Calculated properties

r2SCAN run on NbSe (P-6m2) finished: cell volume V (2 atoms) = 35.69 Å³
PBEsol run on PtAu2CdZn4 (R-3m) finished: cell volume V (hexagonal axes) = 370.4 Å³, number of atoms in the cell = 24